Calculated properties

r²SCAN gives orthorhombic SnAu2BaSe4 (I222) a cell volume (Z = 2) of 476.8 Å³.